Calculated properties

CaTiO3/LaGaO3 on LaAlO3(001) by a dielectric-dependent hybrid+SOC (remark: this method failed a lab check: barrier for electrons) → electron barrier from the first layer into the second layer 1.440 eV